DFT results

At the strained cells' levels (r²SCAN, without spin-orbit coupling) level, Al1 Cd1 In1 Te4 (I-4, #82) shows an electrons' deformation potential of 1.1 eV.